compound  symmetry  method  K_0 [GPa]  expt.
PdPtCuAg  R3m  DFT (r2SCAN)  175  -
Ge2ON2  P-1  DFT (r2SCAN)  196  -
Y2AuZn3Ga4  P-4m2  DFT (r2SCAN)  92  -
Rb3AgTe  P63/m  SevenNet-l3i5 (machine-learned potential)  16  -
MgCdHg2Te4  I-42m  DFT-PBEsol  40  -
ScBiSe3  P2_1/m  SevenNet-l3i5 (machine-learned potential)  30  -
Ba4Pd3Au  Pmm2  DFT (r2SCAN)  34  -
Hf2PtSi2  P4/mbm  DFT (r2SCAN)  185  -
Ta5Nb4Ru  P4/mmm  DFT (r2SCAN)  204  -
rock-salt indium arsenide  Fm-3m  DFT (r2SCAN)  72  bulk modulus = 40.6 GPa (rock-salt, high-pressure phase, extrapolated to zero pressure, EDXD)
Y8ZnIn3  P63mc  DFT (r2SCAN)  56  -
CaMgCu4Si2Se6Te2  Cm  PET-OMat-S (machine-learned potential)  46  -
TbCrO3  Pnma  r²SCAN+U  209  -
Y2IrCuC  P4/mmm  DFT-PBEsol  126  -
Sr4Ir6O19  I23  DFT (r2SCAN)  112  -
CaNi4Bi12  Im-3  r²SCAN+rVV10  71  -
MnPt2O6  P-31m  DFT (r2SCAN)  224  -
SrBi2S4  R-3m  r²SCAN+D3(BJ)  38  -
Hf3Zr3GeSb2  P-62m  DFT (r2SCAN)  128  -
C15H12O2S  P-1  r²SCAN+rVV10  12  -
NaHoSe2  R-3m  DFT (r2SCAN)  43  -
Sr2PdGa3Al4  P-4m2  DFT (r2SCAN)  66  -
Nb12PdAl3  Pmmm  DFT (r2SCAN)  174  -
BaGeTe2  R-3m  PET-MAD-S 1.6 (machine-learned potential)  42  -